First-principles data

r2SCAN predicts that La3Sn7 (Cmmm) has a percent change in lattice parameter a per 1% change in volume of 0.22, a percentage b-axis strain at 1% volumetric strain of 0.60 and a percent change in lattice parameter c per 1% change in volume of 0.18.
r2SCAN gives Ti3FeIr2 (P4/mmm, tetragonal) an elastic stiffness constant C11 of 340 GPa, an elastic stiffness constant C12 of 111 GPa, an elastic stiffness constant C13 of 153 GPa, an elastic stiffness constant C33 of 332 GPa, an elastic stiffness constant C44 of 93.9 GPa and an elastic stiffness constant C66 of 84.2 GPa.